Simulation summary

* Ru3As2 (space group P21/c): r²SCAN+rVV10 unit-cell volume (80 atoms) 1174 Å³